ordered Hf0.5Ti0.5N in P4/mmm
functional: r2SCAN meta-GGA
mean coefficient of linear thermal expansion at 1000 K: 8.9 ppm/°C
mean coefficient of linear thermal expansion at 1300 K: 9.0 ppm/°C

TiP2 (titanium diphosphide) in Pnma
functional: r2SCAN meta-GGA
mean coefficient of linear thermal expansion at 100 K: 3.8 ppm/°C
mean coefficient of linear thermal expansion at 200 K: 8.5 ppm/°C
mean coefficient of linear thermal expansion at 300 K: 10.1 ppm/°C
mean coefficient of linear thermal expansion at 400 K: 10.8 ppm/°C
mean coefficient of linear thermal expansion at 500 K: 11.2 ppm/°C
mean coefficient of linear thermal expansion at 700 K: 11.5 ppm/°C

NiSi2 (nickel disilicide) in Fm-3m
functional: r2SCAN meta-GGA
mean coefficient of linear thermal expansion at 100 K: 3.7 ppm/°C
mean coefficient of linear thermal expansion at 200 K: 8.2 ppm/°C
mean coefficient of linear thermal expansion at 300 K: 9.9 ppm/°C
mean coefficient of linear thermal expansion at 400 K: 10.6 ppm/°C
mean coefficient of linear thermal expansion at 500 K: 11.0 ppm/°C
mean coefficient of linear thermal expansion at 700 K: 11.3 ppm/°C
expt.: linear thermal expansion coefficient = 12.06 10⁻⁶/K

SnS2 (stannic sulfide) in R-3m
functional: r²SCAN+rVV10
mean coefficient of linear thermal expansion at 100 K: 7.4 ppm/°C
mean coefficient of linear thermal expansion at 200 K: 10.3 ppm/°C
mean coefficient of linear thermal expansion at 300 K: 11.2 ppm/°C
mean coefficient of linear thermal expansion at 400 K: 11.6 ppm/°C
mean coefficient of linear thermal expansion at 500 K: 11.8 ppm/°C
mean coefficient of linear thermal expansion at 700 K: 11.9 ppm/°C

rocksalt magnesium selenide in Fm-3m
functional: r2SCAN meta-GGA
mean coefficient of linear thermal expansion at 100 K: 11.2 ppm/°C
mean coefficient of linear thermal expansion at 200 K: 16.1 ppm/°C
mean coefficient of linear thermal expansion at 300 K: 17.4 ppm/°C
mean coefficient of linear thermal expansion at 400 K: 17.8 ppm/°C
mean coefficient of linear thermal expansion at 500 K: 18.0 ppm/°C
mean coefficient of linear thermal expansion at 700 K: 18.2 ppm/°C

YAB (YAl3(BO3)4) in R32
functional: r2SCAN meta-GGA
mean coefficient of linear thermal expansion at 100 K: 0.7 ppm/°C
mean coefficient of linear thermal expansion at 200 K: 2.9 ppm/°C
mean coefficient of linear thermal expansion at 300 K: 4.3 ppm/°C
mean coefficient of linear thermal expansion at 400 K: 5.1 ppm/°C
mean coefficient of linear thermal expansion at 500 K: 5.6 ppm/°C
mean coefficient of linear thermal expansion at 700 K: 6.2 ppm/°C
expt.: linear thermal expansion coefficient = 12.5 10⁻⁶/K (single crystal, along c)

BaFe2O4 (barium monoferrite) in Cmc21
functional: r²SCAN+U
mean coefficient of linear thermal expansion at 1000 K: 10.9 ppm/°C

cation-ordered rocksalt trilithium niobate
functional: r2SCAN meta-GGA
mean coefficient of linear thermal expansion at 100 K: 6.9 ppm/°C
mean coefficient of linear thermal expansion at 200 K: 15.7 ppm/°C
mean coefficient of linear thermal expansion at 300 K: 19.4 ppm/°C
mean coefficient of linear thermal expansion at 400 K: 21.0 ppm/°C
mean coefficient of linear thermal expansion at 500 K: 22.0 ppm/°C
mean coefficient of linear thermal expansion at 700 K: 23.0 ppm/°C

GaAl7N8 in Cm
functional: r2SCAN meta-GGA
mean coefficient of linear thermal expansion at 200 K: 1.7 ppm/°C
mean coefficient of linear thermal expansion at 300 K: 3.1 ppm/°C
mean coefficient of linear thermal expansion at 400 K: 4.1 ppm/°C
mean coefficient of linear thermal expansion at 500 K: 4.7 ppm/°C
mean coefficient of linear thermal expansion at 700 K: 5.3 ppm/°C
mean coefficient of linear thermal expansion at 1000 K: 5.7 ppm/°C